First-principles data

r2SCAN run on zirconium niobium carbide (Zr2Nb2C3) (C2/m), (31-1) slab finished: DFT-r2SCAN CO adsorption energy = -2.389 eV